r²SCAN predicts that hexagonal La2O3 [P-3m1] (+1% uniaxial strain along [1-100]) has an energy relative to the unstrained structure of 0.422 meV per atom and a σ (uniaxial, tension positive) of 0.879 GPa.
r2SCAN+U+rVV10 predicts that titanium trichloride [C2/c, #15] has an exfoliation energy normalised by in-plane area of 11.8 meV Å⁻², an exfoliation energy E_exf of 49 meV per atom, an ionisation energy of the monolayer of 6.61 eV and a monolayer electron affinity χ of 4.90 eV.